DFT results

Mo1 Se1 Te1 (No. 156); PBEsol+DMFT; electronic specific heat coefficient: 2.319 mJ/(mol K²)
Pt2Mo-type MoNi2 (Immm); PBEsol+DMFT; electronic specific heat coefficient: 6.117 mJ/(mol K²)
Ta2VMn2Co (Cmcm); PBEsol+DMFT; electronic specific heat coefficient: 24.702 mJ/(mol K²)
B2 Ni3 Sc1 (No. 191); PBEsol+DMFT; electronic specific heat coefficient: 11.472 mJ/(mol K²)
Cu1 Ni4 Pt3 (No. 139), at 15 GPa; PBEsol+DMFT; electronic specific heat coefficient: 46.224 mJ/(mol K²)
Ba1 O6 Ru2(010) surface (No. 55), 10.1 Å film; PBEsol+DMFT; electronic specific heat coefficient: 33.381 mJ/(mol K²)
TiAlO3 (R-3), +1.5% biaxial strain in the (0001) plane, other dimensions held; PBEsol+DMFT; electronic specific heat coefficient: 27.265 mJ/(mol K²)
Fe3 Sn1 (No. 221); PBEsol+DMFT; electronic specific heat coefficient: 123.92 mJ/(mol K²)
Co1 Pd5 (No. 155), -3% biaxial strain in the (0001) plane; PBEsol+DMFT; electronic specific heat coefficient: 82.02 mJ/(mol K²)
Ag1 Co1 (No. 11); PBEsol+DMFT; electronic specific heat coefficient: 60.54 mJ/(mol K²)
Ag2 Ba2 S1 Se4 Ti1 (No. 8); PBEsol+DMFT; electronic specific heat coefficient: 2.31 mJ/(mol K²)
CoCu2In2 (P3m1); PBEsol+DMFT; electronic specific heat coefficient: 13.355 mJ/(mol K²)
dimanganese nitride (Mn2N) (No. 194); PBEsol+DMFT; electronic specific heat coefficient: 9.618 mJ/(mol K²)
Mo1 O6 Rb1 Te1 (No. 149); PBEsol+DMFT; electronic specific heat coefficient: 7.497 mJ/(mol K²)
Pd2 Ti1 (No. 12); PBEsol+DMFT; electronic specific heat coefficient: 3.951 mJ/(mol K²)
Ca1 Cl6 Cu1 (No. 148); PBEsol+DMFT; electronic specific heat coefficient: 20.496 mJ/(mol K²)
Al2 Pd1 Pt1 Zr2 (No. 187); PBEsol+DMFT; electronic specific heat coefficient: 7.632 mJ/(mol K²)
Ni2 Sr1 Zn3 (No. 191); PBEsol+DMFT; electronic specific heat coefficient: 8.994 mJ/(mol K²)
Mn1 Ti1 W2(110) surface (No. 216), 8.6 Å film; PBEsol+DMFT; electronic specific heat coefficient: 23.336 mJ/(mol K²)
Co4 Rh3 Ti1 (No. 25); PBEsol+DMFT; electronic specific heat coefficient: 74.808 mJ/(mol K²)
Al4 Co1 Ru1 Sc3 (No. 174); PBEsol+DMFT; electronic specific heat coefficient: 15.570 mJ/(mol K²)
In1 Ti2 (No. 194); PBEsol+DMFT; electronic specific heat coefficient: 16.644 mJ/(mol K²)
Ag2 Co3 Pt1 Sc2 (No. 69); PBEsol+DMFT; electronic specific heat coefficient: 72.344 mJ/(mol K²)
MoOBr2I2 (C2/m), +0.75% biaxial strain in the (001) plane; PBEsol+DMFT; electronic specific heat coefficient: 4.230 mJ/(mol K²)
Au1 Bi3 Co1 Cu1 (No. 164), -2.4% biaxial strain in the (11-20) plane; PBEsol+DMFT; electronic specific heat coefficient: 10.998 mJ/(mol K²)
Fe8 Hf3 Ti1 (No. 160); PBEsol+DMFT; electronic specific heat coefficient: 130.9 mJ/(mol K²)
Co4 Ti3 Zn1 (No. 166); PBEsol+DMFT; electronic specific heat coefficient: 34.856 mJ/(mol K²)
CoPd2Zn (P4mm); PBEsol+DMFT; electronic specific heat coefficient: 77.04 mJ/(mol K²)
Ga1 N1 Ti3 (No. 166); PBEsol+DMFT; electronic specific heat coefficient: 13.280 mJ/(mol K²)
CoNi4 (I4/m), (110) surface, 11.6 Å film; PBEsol+DMFT; electronic specific heat coefficient: 133.05 mJ/(mol K²)
Al2 B2 Nb3 W1 (No. 156); PBEsol+DMFT; electronic specific heat coefficient: 6.912 mJ/(mol K²)
Ni1 Pd1 Sn4 (No. 123); PBEsol+DMFT; electronic specific heat coefficient: 7.116 mJ/(mol K²)